Calculated properties

formula & symmetry & method & result \\
\hline
SrCa$_{3}$Sn$_{4}$O$_{12}$ & Pm & r2SCAN & highest polar LO phonon frequency 734 cm-1 \\
SrAg2CoF8 & P1 & r²SCAN+U & bulk modulus K 62 GPa \\